r²SCAN predicts that hexagonal strontium aluminate in P6122 has an elastic constant (C11) of 172 GPa, an elastic constant (C12) of 82.5 GPa, an elastic constant (C13) of 54.8 GPa, an elastic constant (C33) of 146 GPa and an elastic constant (C44) of 43.4 GPa.

r²SCAN predicts that tetragonal ordered BeGe0.5Si0.5N2 in I-4 has an elastic constant (C16) of -1.5 GPa.

r²SCAN gives monoclinic Ag2F3 in C2/c an elastic constant (C44) of 11.6 GPa, an elastic constant (C55) of 21.3 GPa, an elastic constant (C66) of 12.1 GPa, an elastic constant (C15) of 16.1 GPa, an elastic constant (C25) of 7.6 GPa and an elastic constant (C35) of 25.7 GPa.

r2SCAN+rVV10 predicts that monoclinic BaAl2SnS6 in C2/c has an elastic constant (C44) of 30.1 GPa, an elastic constant (C55) of 28.3 GPa, an elastic constant (C66) of 17.3 GPa, an elastic constant (C15) of 2.8 GPa, an elastic constant (C25) of 6.2 GPa and an elastic constant (C35) of -6.8 GPa.